* La2Fe2Co15 (space group R-3m): r2SCAN+DMFT at 600 K with a fixed double counting DMFT magnetic-ion character of the band-edge states (lesser of the two edge values, 0 if there is no gap or a broad band defines it) 0.00 %
* Ti15MnC8 (space group R3m), double counting: fixed, bands: r2scan, kelvin: 600: r2SCAN+DMFT at 600 K with a fixed double counting DMFT magnetic-ion character of the band-edge states (lesser of the two edge values, 0 if there is no gap or a broad band defines it) 0.00 %
* CsFe2P4 (space group I4/mmm), double counting: fixed, bands: pbesol, kelvin: 600: PBEsol+DMFT at 600 K with a fixed double counting DMFT magnetic-ion character of the band-edge states (lesser of the two edge values, 0 if there is no gap or a broad band defines it) 0.00 %
* Sc3VO (space group P4/mmm): PBEsol+DMFT at 600 K with a fixed double counting DMFT magnetic-ion character of the band-edge states (lesser of the two edge values, 0 if there is no gap or a broad band defines it) 0.00 %
* antiperovskite Fe3PtN, double counting: fixed, bands: r2scan, kelvin: 600: r2SCAN+DMFT at 600 K with no U on the anions and a fixed double counting DMFT magnetic-ion character of the band-edge states (lesser of the two edge values, 0 if there is no gap or a broad band defines it) 0.00 %
* ThRhAl (space group P-62m): PBEsol+DMFT at 600 K with a fixed double counting DMFT magnetic-ion character of the band-edge states (lesser of the two edge values, 0 if there is no gap or a broad band defines it) 0.00 %
* L10 NiCu, double counting: fixed, kelvin: 600: PBEsol+DMFT at 600 K with a fixed double counting DMFT magnetic-ion character of the band-edge states (lesser of the two edge values, 0 if there is no gap or a broad band defines it) 0.00 %
* Li7Nb12O24 (space group P-1): PBEsol+DMFT at 600 K DMFT magnetic-ion character of the band-edge states (lesser of the two edge values, 0 if there is no gap or a broad band defines it) 0.00 %
* KV4S8 (space group P-6m2), double counting: fixed, bands: pbesol, kelvin: 600: PBEsol+DMFT at 600 K with a fixed double counting DMFT magnetic-ion character of the band-edge states (lesser of the two edge values, 0 if there is no gap or a broad band defines it) 0.00 %
* Hf5NbC6 (space group C2/m): r2SCAN+DMFT at 600 K with a fixed double counting DMFT magnetic-ion character of the band-edge states (lesser of the two edge values, 0 if there is no gap or a broad band defines it) 0.00 %
* D03 Fe3Ga, double counting: fixed, bands: pbesol, kelvin: 600: PBEsol+DMFT at 600 K with a fixed double counting DMFT magnetic-ion character of the band-edge states (lesser of the two edge values, 0 if there is no gap or a broad band defines it) 0.00 %, average long-lived magnetic moment of the Fe atoms from DMFT 1.56 Bohr magnetons
* TiFeAl (space group P-3m1): r2SCAN+DMFT at 600 K with a fixed double counting DMFT magnetic-ion character of the band-edge states (lesser of the two edge values, 0 if there is no gap or a broad band defines it) 0.00 %